First-principles data

1. YPaC2 (space group R-3m), (10-14) surface: r2SCAN meta-GGA (remark: on (10−14), next to C and Pa, at a higher saddle than the lowest, with the bond at 1.21 Å) E_TS for N2 dissociation in r2SCAN 0.68 eV
2. rhombohedral PrPaC2(10-14) (space group R-3m): r2SCAN meta-GGA (remark: on (10−14), next to C, Pa and Pr, at a higher saddle than the lowest, with the bond at 1.87 Å) E_TS for N2 dissociation in r2SCAN 0.40 eV